crystal & space group & method & result \\
\hline
AcIn3 & Pm-3m & r2SCAN meta-GGA & volume of the unit cell (4 atoms) 118.1 Å³ \\
TiNi2Al & Fm-3m & DFT (PBEsol) & unit cell volume 198.0 Å³; number of atoms in the cell 16 \\
LaPt4 & I4/mmm & LAK & cell volume (Z = 2) 203.6 Å³ \\
Na3PO4 & I-42m & PET-OMat-S (machine-learned potential) & volume of the conventional unit cell 224.6 Å³; number of formula units Z 2 \\
Ga4AlPSb4 & R3m & mBEEF & unit cell volume (hexagonal axes) 816.0 Å³; number of formula units Z 3 \\
AuAg & P4/mmm & EAM (force field) & cell volume 33.50 Å³; number of atoms in the cell 2; volume per atom 16.75 Å³ \\
hcp Cu & P63/mmc & GFN1-xTB (tight binding) & volume of the conventional unit cell (2 atoms) 27.97 Å³ \\
CaNdYBeO5 & Pna21 & r2SCAN meta-GGA & volume of the conventional unit cell (36 atoms) 419.0 Å³ \\
Ti2AuZn & I4/mmm & PET-OMat-S (machine-learned potential) & unit-cell volume (Z = 2) 131.3 Å³; volume per atom 16.41 Å³ \\
W2MnPd9 & P4/mmm & PET-OMat-S (machine-learned potential) & cell volume 183.0 Å³; number of atoms in the cell 12 \\
HfTiSi4 & Amm2 & DFT (PBE) & unit cell volume 184.6 Å³; number of atoms in the cell 12 \\
Na5Sr4Nb7O24 & R3 & r2SCAN meta-GGA & unit cell volume (hexagonal axes, Z = 3) 1531 Å³ \\
CaFe2O4-type CaV2O4 & - & r2SCAN meta-GGA & unit cell volume 294.7 Å³; number of formula units Z 4; volume per atom 10.53 Å³ \\
Mo3N & P6322 & MACE-MPA-0 (machine-learned potential) & unit-cell volume 108.5 Å³; number of atoms in the cell 8; volume per atom 13.56 Å³ \\
zinc blende SnC & - & r2SCAN meta-GGA & volume of the unit cell 128.9 Å³; number of atoms in the cell 8 \\
NiAs-type IrSn & P63/mmc & DFT (PBEsol) & cell volume (4 atoms) 76.88 Å³ \\
orthorhombic tridymite (SiO2) & C2221 & DFT (PBEsol) & unit-cell volume 369.4 Å³; number of atoms in the cell 24 \\
Lu6SeO12 & R-3 & r2SCAN meta-GGA & unit cell volume (hexagonal axes) 708.5 Å³; number of atoms in the cell 57 \\
MgZnTe2 & P-4m2 & DFT (PBEsol) & unit cell volume 122.5 Å³; number of formula units Z 1; volume per atom 30.62 Å³ \\
Mg3Zr & I-43m & r2SCAN meta-GGA & unit cell volume (32 atoms) 725.4 Å³ \\
CsSbF6 & Fm-3m & HSE06 hybrid DFT & conventional cell volume 937.8 Å³; number of atoms in the cell 32 \\
Sr4SSe3 & Pmmm & r2SCAN+D3(BJ)-ATM & unit cell volume 236.9 Å³; number of formula units Z 1 \\
HfTa2C2 & C2/m & DFT (PBEsol) & volume of the unit cell 134.5 Å³; number of formula units Z 2 \\
Ba2LiCuAs2 & Amm2 & PET-MAD-S 1.6 (machine-learned potential) & conventional cell volume 725.0 Å³; number of formula units Z 4 \\